Computed values

We ran MEAM (force field) on Co7 Mn1 [Fm-3m] and found that its unit cell volume (32 atoms) is 355.6 Å³ and its volume per atom is 11.11 Å³.

We ran PET-OMat-S (machine-learned potential) on Cu1 Rh8 [I4/mmm] and found that its unit cell volume is 249.8 Å³, its number of formula units Z is 2 and its volume per atom is 13.88 Å³.

We ran PET-OMat-S (machine-learned potential) on Li1 O3 W1 [Pm-3m] and found that its unit cell volume is 61.65 Å³ and its number of formula units Z is 1.

We ran vdW-DF-C09 on Sn2GeSiO8 [C2/m] and found that its unit cell volume (24 atoms) is 255.7 Å³.

When C2 Nb1 Si1 [P63mc] is calculated with PBE, the unit cell volume is 99.16 Å³, the number of atoms in the cell is 8 and the volume per atom is 12.39 Å³.

When vacancy-ordered double perovskite Rb2TiBr6 is calculated with MS1, the unit cell volume (Z = 4) is 1242 Å³ and the volume per atom is 34.50 Å³.

We ran r2SCAN on C1 Ga1 Mo1 Ta1 [P-3m1] and found that its unit cell volume is 109.7 Å³ and its number of formula units Z is 2.

When Mg3 O5 Te1 [Cmc21] is calculated with r2SCAN+rVV10, the unit cell volume (Z = 8) is 880.6 Å³.